Calculated properties

Within r2SCAN0, BaSr26O27 (space group Fm-3m) is found to have a unit cell volume (Z = 4) of 3696 Å³.
Cs2Rb2HgBi2 (space group R-3m) was studied in r2SCAN, where its cell volume V (hexagonal axes) equals 1161 Å³, its number of atoms in the cell equals 21 and its volume per atom equals 55.30 Å³.
K3AgMo4O12 (space group Im-3m) was studied in r2SCAN, where its volume of the conventional unit cell equals 478.0 Å³ and its number of formula units Z equals 2.
Within PET-MAD-S 1.6+D3(BJ) (machine-learned potential), Ga4AlP5 (space group I-4) is found to have a unit cell volume of 399.9 Å³ and a number of formula units Z of 2.